| Formula | Symmetry | Method | Result |
|---|---|---|---|
| MgLaScZrO | Pmmm | HSE06 | cell volume V (5 atoms) 103.3 Å³; volume per atom 20.66 Å³ |
| CaCdC2O6 | R-3 | SevenNet-0 (machine-learned potential) | cell volume V (hexagonal axes, 30 atoms) 371.8 Å³ |
| NbV2B6 | R-3m | PBEsol | cell volume V (hexagonal axes, 27 atoms) 221.9 Å³ |
| Ti | Fm-3m | PET-OMat-S (machine-learned potential) | cell volume V (4 atoms) 68.91 Å³ |